Simulation summary

r²SCAN predicts that K2SiOTe2 (space group P21) has a cell volume (12 atoms) of 384.1 Å³. MACE-MPA-0 (machine-learned potential) predicts that HfSn3Se8 (space group I-42m) has a cell volume of 627.9 Å³ and a number of formula units Z of 2.